Simulation summary

We ran r2SCAN on Ga$_2$IrRuCa (P4/nmm) and found that its mean field temperature is 694 K and its Curie Weiss temperature is 692 K.

When SnMgTeO$_6$ (P321) is calculated with r2SCAN, the electrons per atom (filled shells, Te 5p) is 1.2, the band centre from the valence band top (filled shells, Te 5p) is -5.06 eV, the electrons per atom (filled shells, O 2p) is 5.1 and the band centre from the valence band top (filled shells, O 2p) is -2.27 eV.

When the (001) SnPdSrSb surface (Cmcm) is calculated with r²SCAN+rVV10, the work function is 3.8 eV.

When the (100) spinel V$_3$O$_4$ surface is calculated with r2SCAN, the surface ionization energy is 3.0 eV.

When kermesite (Sb$_2$OS$_2$) is calculated with r²SCAN and r²SCAN+rVV10, the highest polar longitudinal frequency is 630 cm-1.

When SnZrTe$_4$ (Cmc2$_1$) is calculated with r²SCAN+rVV10, the bulk modulus is 26 GPa.

When Chevrel-phase Mo$_6$TlSe$_8$ is calculated with r2SCAN, the band centre from the Fermi level (filled shells, Se 4p) is -3.19 eV.

We ran r²SCAN+rVV10 on C28H24CoN18 (P-1) and found that its energy above hull is 241 meV/atom, its cohesive energy is 5.06 eV/atom and its density is 1.60 g/cm³.

We ran r2SCAN on Ti6FeCo (Amm2) and found that its largest spin moment within a sphere is 1.34 μB.

When the (311) GaZn$_3$Mg$_8$Se$_{12}$ surface (Cm) is calculated with r2SCAN, the surface energy is 0.5 J/m².

When a two-dimensional structure of Pb$_2$SrO$_2$Cl$_2$ (C2/m) (3L) is calculated with rVV10, the cleavage energy is 0.4 J/m².

We ran r2SCAN on YLaSi (I4/mmm) and found that its unscreened plasma energy of free electrons is 2.30 eV, its least unscreened plasma energy over polarisations is 1.24 eV, its lowest plasmon is 13.04 eV, its sunlight absorbed by an opaque piece is 51 %, its daylight through a 10 nm film is 31 % and its width of hyperbolic range is 0.00 eV.

We ran r²SCAN with HSE06 band edges on As$_\text{i}$ in Mg$_5$BaAs$_4$ (P$\bar{3}$m1) (remark: further charges may be stable) and found that its zero phonon line (electron capture at charge 0) is 0.75 eV, its relaxation energy (electron capture at charge 0) is 0.41 eV, its mean phonon energy (electron capture at charge 0) is 25 meV, its lower bound on the Huang Rhys factor (electron capture at charge 0) is 16.7 and its classical barrier to nonradiative capture (electron capture at charge 0) is 0.07 eV.

When Pt$_4$Rh$_2$V (C2/m) is calculated with r2SCAN, the nearest neighbours (Rh–Pt) is 2.63 Å and the nearest neighbours (V–Pt) is 2.69 Å.

When Sr2IO5 (C2) is calculated with r2SCAN, the formation energy is -1.8 eV per atom.

When Al$_4$PtCo$_3$ (Im$\bar{3}$m) is calculated with MS-B86bl, the density of states within about 0.2 eV of the Fermi level is 0.344 states/eV per atom, the spin polarisation near the Fermi level is 45.68 % and the largest spin moment on one atom is 0.738 μB.

We ran HSE06 on the (100) NiVSi surface (Pnma) (14.8-Å-thick slab) and found that its density of states within about 0.2 eV of the Fermi level is 0.569 states/eV per atom.

When GaTi$_2$Si (P2$_1$/m) is calculated with r2SCAN, the calculated band gap is 0.0 eV.

When Sc2InSi (P21/m) is calculated with r2SCAN, the nearest neighbours (In–Si) is 2.70 Å and the nearest neighbours (Sc–Si) is 2.79 Å.

We ran r²SCAN+rVV10 on CdHgRb$_2$Cl$_6$ (I4/m) and found that its electron mass (in the ab plane) is 0.37 m_e and its electron mass (along c) is 0.33 m_e.

When AlMoHf (Pnma) is calculated with r2SCAN, the colour CIELAB (L*) is 78, the colour CIELAB (a*) is 0.00, the colour CIELAB (b*) is 5 and the colour CIELAB (C*) is 5.

When LaRuIn (C2/m) is calculated with r2SCAN, the quadrupole coupling size (Ru) is 121 MHz, the highest NQR line (Ru) is 35.9 MHz, the field gradient Vzz (In) is 8.28 ×10²¹ V/m², the field gradient's asymmetry (In) is 0.32, the quadrupole coupling size (In) is 155 MHz and the highest NQR line (In) is 25.5 MHz.

When Ir$_2$NbHfLa (I$\bar{4}$m2) is calculated with r2SCAN, the interband ε2 (3 eV) is 12 and the interband ε2 (5 eV) is 12.

When Ca$_2$SrSiO (P4/mmm) is calculated with HSE06, the calculated least direct gap is 0.15 eV, the calculated band gap with spin-orbit coupling is 0.12 eV and the calculated least direct gap with spin-orbit coupling is 0.12 eV.